r2SCAN+U run on Mn2K2RbF7 [I4/mmm] finished: one-dimensional rms displacement of Rb atoms at 298 K = 0.117 angstrom, one-dimensional rms displacement of K atoms at 298 K = 0.149 angstrom, one-dimensional rms displacement of Mn atoms at 298 K = 0.087 angstrom, one-dimensional rms displacement of F atoms at 298 K = 0.152 angstrom
r2SCAN+rVV10 with HSE06 band edges run on NdKS2 [R-3m], V_Nd, at the chemical potential limit most favorable to the defect (remark: further charges may be stable) finished: formation energy (charge +3, Fermi level at VBM) = 1.07 eV, formation energy (charge +2, Fermi level at VBM) = 1.75 eV, formation energy (charge +1, Fermi level at VBM) = 2.14 eV, formation energy (charge 0, Fermi level at VBM) = 3.67 eV, formation energy (charge -1, Fermi level at VBM) = 4.69 eV, formation energy (charge -2, Fermi level at VBM) = 5.88 eV
DFT-r2SCAN run on Au3Co2Hf3 [P-62m] finished: magnitude of the Co spin magnetic moment with spin-orbit coupling = 0.73 μB
r2SCAN+rVV10 run on C20H16N2O [P-1] finished: mean Bader atomic volume of carbon = 9.9 Å³, mean Bader atomic volume of hydrogen = 6.8 Å³, mean Bader atomic volume of oxygen = 15.0 Å³, mean Bader atomic volume of nitrogen = 15.9 Å³
DFT-r2SCAN run on Ti4VPd3 [P4/mmm] finished: density ρ = 7.55 g/cm³
r2SCAN+D3(BJ) run on CdI2-type silicon disulfide, atomically thin sheet, 2-layer finished: theoretical min. direct gap = 2.370 eV
DD-RSH-CAM run on Al7BN8 [Cm], P_i finished: trap level Et − Ev (+1/0) = 3.65 eV, donor ionization energy (+1/0) = 2.32 eV, acceptor ionization energy (0/-1) = 3.79 eV, trap depth Ec − Et (0/-1) = 2.17 eV, trap level Et − Ev (-1/-3) = 4.69 eV, trap depth Ec − Et (-1/-3) = 1.27 eV
r2SCAN+rVV10 run on La3Sb2S [Fddd], (010) surface plane finished: work function Φ = 3.16 eV
DFT-r2SCAN run on Pd6Mg2P [Immm] finished: 450 nm reflectance = 46 %, 550 nm reflectance = 47 %, 633 nm reflectance = 58 %, 650 nm reflectance = 60 %
r2SCAN + spin-orbit coupling run on In2TlNa3Br6 [C2/m] finished: band gap Eg including spin-orbit coupling (r2SCAN) = 2.47 eV
DFT-r2SCAN run on PdCrZr2 [P4/mmm] finished: interband imaginary permittivity ε″ at 3 eV = 15, interband imaginary permittivity ε″ at 5 eV = 10
DFT-r2SCAN run on RhNiFeTa [Pmmm] finished: mean Bader atomic volume of tantalum = 12.8 Å³, mean Bader atomic volume of iron = 11.5 Å³, mean Bader atomic volume of nickel = 12.2 Å³, mean Bader atomic volume of rhodium = 16.3 Å³